DFT results

LaCN₂F (space group Cmcm)
functional: r2SCAN
highest Γ-point phonon frequency without LO–TO splitting: 2086 cm^-1
frequency of the most intense Raman mode in the 120–400 cm⁻¹ range: 306 cm^-1
Raman scattering efficiency of the strongest peak in the 120–400 cm⁻¹ range: 242.2 10⁻⁹ per cm and steradian
differential Raman cross-section per unit volume summed over all non-LO lines between 120 and 400 cm⁻¹: 933.6 10⁻⁹ per cm and steradian
fraction of the full spectrum's integrated Raman intensity due to the strongest line from 120 to 400 cm⁻¹: 22 %